Calculated properties

With r2SCAN, we obtain for Hf2 O12 S1 V2 in No. 9 a nearest neighbours (S–O) of 1.47 Å, a nearest neighbours (V–O) of 1.69 Å and a nearest neighbours (Hf–O) of 1.99 Å.
Calculations on the (101) surface of Y5CuGa4 in P4/mmm (6.8 Å film) with HISS yield a density of states within about 0.2 eV of the Fermi level of 0.485 states/eV per atom.
Calculations on AuRh intermetallic in No. 187 (same cell size and shape as IrRh) with HISS yield a density of states within about 0.2 eV of the Fermi level of 0.414 states/eV per atom, a spin polarisation near the Fermi level of -55.77 % and a largest spin moment on one atom of 1.311 μB.
With r2SCAN, we obtain for Ce3 Pb2 Pd1 Pt2 Tl1 in No. 38 a field gradient Vzz (Pd) of 2.95 ×10²¹ V/m², a field gradient's asymmetry (Pd) of 0.97, a quadrupole coupling size (Pd) of 47.1 MHz, a highest NQR line (Pd) of 12.5 MHz, a field gradient Vzz (Tl) of 9.74 ×10²¹ V/m² and a field gradient's asymmetry (Tl) of 0.17.